First-principles data

NaGdTe4 [P4/nbm, tetragonal] by r2SCAN+rVV10 => energy above the convex hull 17 meV atom⁻¹, cohesive energy per atom 3.59 eV atom⁻¹, mass density 6.22 g/cm3, formation enthalpy with spin-orbit coupling -1.013 eV atom⁻¹
Fe2Pd [Fd-3m, cubic] by EAM (force field) (remark: without LO-TO splitting) => highest optical phonon frequency at Γ 458 cm⁻¹
Zr2Co2In [P4/mbm, tetragonal] by r²SCAN => shear modulus μ 61 GPa, Young's modulus 157 GPa
Sr3Si2As4 [C2/c, monoclinic] by r2SCAN+SOC (remark: The undoped crystal's own electrons and holes change the coefficient by 10 μV/K or more up to 10¹⁸ per cm³ at 900 K, and the second set's often at heavier doping and lower temperature too. Those values hang on the gap, and on giving electrons and holes the same relaxation time. r2SCAN usually makes a gap too narrow. HSE06 gives these bands a gap of 1.47 eV) => intrinsic conductivity per unit relaxation time (σ/τ) along the best-conducting principal axis at T = 600 K 9e-05 ×10¹⁸ per Ω m s, intrinsic conductivity per unit relaxation time (σ/τ) along the best-conducting principal axis at T = 900 K 0.0086 ×10¹⁸ per Ω m s, σ/τ (no doping, second principal direction, T = 600 K) 7.4e-05 ×10¹⁸ per Ω m s, σ/τ (no doping, second principal direction, T = 900 K) 0.0072 ×10¹⁸ per Ω m s, undoped electrical conductivity over relaxation time along the third principal axis at 600 K 3.8e-05 ×10¹⁸ per Ω m s, undoped electrical conductivity over relaxation time along the third principal axis at 900 K 0.0036 ×10¹⁸ per Ω m s
ScRh8 [I4/mmm] by r²SCAN => ε2 at 3 eV excluding the intraband (Drude) term 17, ε2 at 5 eV excluding the intraband (Drude) term 6.3
Hf2MnPt9 [P4/mmm, tetragonal], alternating spin-up and spin-down (110) planes by HSE (remark: doubtful: it includes the strain energy of another functional's geometry) => ΔE vs. FM start 47.20 meV per Mn atom
Sr4Se3S [R-3m] by r²SCAN => non-SOC r2SCAN band gap 2.65 eV
Pb4TiO6 [Cc, monoclinic] by r²SCAN => energy above the convex hull 101 meV atom⁻¹, cohesive energy per atom 4.74 eV atom⁻¹, mass density 7.72 g/cm3, formation enthalpy with spin-orbit coupling -1.640 eV atom⁻¹
Zr2ZnIn [P4/mmm, tetragonal] by r²SCAN => plasma frequency ωp 3.63 eV, RMS Fermi velocity 3.47 ×10⁵ m/s, figure of merit ρ0λ 14.6 ×10⁻¹⁶ Ω m², smallest intraband plasma frequency 2.60 eV, largest principal plasma frequency 4.04 eV, ρλ product along the best axis 12.4 ×10⁻¹⁶ Ω m²
Ca2SnGeN4 [Pmn2_1, orthorhombic] by r²SCAN => energy above the convex hull 96 meV atom⁻¹, cohesive energy per atom 4.42 eV atom⁻¹, mass density 4.48 g/cm3, formation enthalpy with spin-orbit coupling -0.607 eV atom⁻¹
Mg4Ni6Ge2AsO16 [C2/m, monoclinic] by r²SCAN (remark: the magnetic order is undecided) => magnetization M 0.00 μB/atom
K2ScNp3O12 [C2/m, monoclinic] by r2SCAN+U => Np 5f orbital occupancy per atom 3.5, band center ε_5f − E_VBM of occupied Np states -1.64 eV, O 2p orbital occupancy per atom 4.5, band center ε_2p − E_VBM of occupied O states -2.14 eV